Calculated properties

Calculations on K4P2O6·4H2O (Cc) with r²SCAN yield a hole mass (along b) of 4.5 m_e and a hole mass (along a) of 8.5 m_e.

With r2SCAN+rVV10, we obtain for HgFe2S2 (I4/mmm) a hole mass (in the ab plane) of 0.64 m_e and a hole mass (along c) of 1.6 m_e.

With r²SCAN, we obtain for Ra2NdCu2NbO8 (P4/mmm) a hole mass (in the ab plane) of 0.41 m_e.

Calculations on RbKBe2Cl6 (rubidium potassium beryllium chloride) (C2/c) with r2SCAN+rVV10 yield a hole mass (along b) of 2.4 m_e, a hole mass (at 8° from [101]) of 4.4 m_e and a hole mass (at 17° from [10−1]) of 32 m_e.

Calculations on KNaPa2O6 (potassium sodium protactinium oxide) (R3) with r²SCAN yield a hole mass (in the ab plane) of 1.9 m_e and a hole mass (along c) of 1.6 m_e.

With r²SCAN, we obtain for monoclinic BaBiO3 (C2/m) a hole mass (along b) of 0.48 m_e, a hole mass (at 2° from c) of 0.49 m_e and a hole mass (at 2° from the normal to the bc plane) of 2.4 m_e.

With r²SCAN, we obtain for NaTm(SO4)2 (P21/m) a hole mass (along a) of 1.7 m_e and a hole mass (normal to the ab plane) of 32 m_e.

Calculations on HgZnSe2 (I-42d) with r2SCAN+rVV10 yield a hole mass (in the ab plane) of 0.63 m_e and a hole mass (along c) of 0.59 m_e.

Calculations on La2MgZnTe5 (Cmc21) with r2SCAN+rVV10 yield a hole mass (along b) of 0.39 m_e, a hole mass (along c) of 1.1 m_e and a hole mass (along a) of 1.4 m_e.

With r²SCAN, we obtain for CsCaAlF6 (Imma) a hole mass (along b) of 4.2 m_e, a hole mass (along c) of 17 m_e and a hole mass (along a) of 26 m_e.

Calculations on La4Al2O9 (lanthanum aluminum oxide) (P2_1/c) with r²SCAN yield a hole mass (at 3° from the normal to the ab plane) of 7.5 m_e, a hole mass (at 3° from a) of 19 m_e and a hole mass (along b) of 20 m_e.

Calculations on Ca2V3O8 (calcium vanadium oxide) (C2/m) with r2SCAN+U yield a hole mass (along b) of 1.8 m_e, a hole mass (at 2° from c) of 10 m_e and a hole mass (at 2° from the normal to the bc plane) of 32 m_e.